Simulation summary

compound & space group & case & method & reflectance at 589 nm [%] & refractive index at 589 nm & extinction coefficient at 589 nm & refractive index at 193 nm & extinction coefficient at 193 nm \\
\hline
ordered NbMo$_{0.5}$W$_{0.5}$Se$_4$ & Pm & biaxial ε$_∥$ = -1%, (001) plane & r²SCAN+D3(BJ) & 35.75 & 3.880 & 0.584 & 1.807 & 2.258 \\
C2 La2 Zn1 & I4/mmm & - & r2SCAN meta-GGA & 44.78 & 3.636 & 2.201 & 1.871 & 1.535 \\